DFT results

r²SCAN gives NiB [Cmcm] a cell volume V of 63.20 Å³ and a number of atoms in the cell of 8.
GGA-PBEsol gives MnBeSe2 [P-4m2] a cell volume V (4 atoms) of 81.83 Å³.
r2SCAN+rVV10 gives NaBiS2 [Fdd2] a cell volume V (32 atoms) of 751.0 Å³.
r2SCAN+U gives MnSi2B2O8 [Pnma] a cell volume V (Z = 4) of 521.0 Å³ and a volume per atom of 10.02 Å³.